Computed values

With r2SCAN+U, we obtain for NiFeF$_{6}$ (nickel iron fluoride) (P$\bar{1}$) a volume of the conventional unit cell (8 atoms) of 92.96 Å³ and a volume per atom of 11.62 Å³.

Calculations on Hg$_{3}$SeTe$_{2}$ (I$\bar{4}$m2) with WC yield a cell volume V of 403.3 Å³ and a number of atoms in the cell of 12.